Calculations on monoclinic Ba3Sn2S7 (P2_1/c, monoclinic) with r²SCAN+rVV10 yield an average electron effective mass of 1.30 m₀.

With r²SCAN+U, we obtain for orthorhombic MnTi2SbO8 (Cmmm, orthorhombic) an average second-order on-site IFC of Mn atoms of 324 N/m, an average second-order on-site IFC of Ti atoms of 315 N/m, an average second-order on-site IFC of Sb atoms of 535 N/m and an average second-order on-site IFC of O atoms of 225 N/m.

Calculations on H_{i} in monoclinic Cu2Ga2TeS3 (C2, monoclinic) with r²SCAN, against HSE06's band edges yield a donor transition level below the conduction band minimum of 0.78 eV, a deepest defect transition level, from the nearer of the VBM and CBM of 0.78 eV, an acceptor ionization energy of 0.99 eV and a formation energy of H_i⁺ at the VBM of 0.91 eV.

With r²SCAN+rVV10, we obtain for trigonal HgGaBr (P3m1, trigonal) an absorptive part of the interband relative permittivity at 0.5 eV of 0.00, an absorptive part of the interband relative permittivity at 0.75 eV of 0.00, an absorptive part of the interband relative permittivity at 1 eV of 0.00, an absorptive part of the interband relative permittivity at 1.25 eV of 0.01, an absorptive part of the interband relative permittivity at 1.5 eV of 1.5 and an absorptive part of the interband relative permittivity at 2 eV of 4.8.

Calculations on triclinic C24H22CuN4O10S2 (P-1, triclinic) with r²SCAN+rVV10 yield a hull distance of 217 meV atom⁻¹, an E_coh per atom of 5.02 eV atom⁻¹ and a D_calc of 1.82 g/cm³.

With rSCAN, we obtain for orthorhombic Sc3Se2S (Immm, orthorhombic) (+2% uniaxial strain along [001], other dimensions held) an electronic density of states near the Fermi level (within about 0.2 eV) of 0.520 states/eV per atom.

Calculations on trigonal Zr3As2P (P-3m1, trigonal) with r2SCAN yield an absorptive part of the interband relative permittivity at 0.5 eV of 70, an absorptive part of the interband relative permittivity at 0.75 eV of 30, an absorptive part of the interband relative permittivity at 1 eV of 17, an absorptive part of the interband relative permittivity at 1.25 eV of 12, an absorptive part of the interband relative permittivity at 1.5 eV of 9.2 and an absorptive part of the interband relative permittivity at 2 eV of 9.9.

With r²SCAN+rVV10, we obtain for ScSAt (Pmmn) an E_exf of 14.7 meV/Å², an E_exfoliation of 49 meV atom⁻¹, a monolayer ionization energy of 5.89 eV and a monolayer electron affinity of 4.19 eV.

With r²SCAN+rVV10, we obtain for triclinic CdIn2Te3Se (P1, triclinic) a volume per atom of 33.6 Å³/atom.

With HSE06, we obtain for triclinic MnVWO6 (P-1, triclinic) a largest unsigned sphere-projected magnetic moment among manganese sites of 4.28 Bohr magnetons and a largest unsigned sphere-projected magnetic moment among vanadium sites of 0.77 Bohr magnetons.

With r2SCAN, we obtain for orthorhombic Ca3Ta2Nb4O12 (Pmc2_1, orthorhombic) an E_form of -2.82 eV atom⁻¹.

With r²SCAN+rVV10, we obtain for triclinic Ca2Bi2(PO4)3Cl (P1, triclinic) a D_calc of 4.95 g/cm³ and an E_coh per atom of 5.25 eV atom⁻¹.